Formula & Space group & Method & Net moment [μB/atom] \\
\hline
MnNbF6 & Fm-3m & r²SCAN+U & 0.00 \\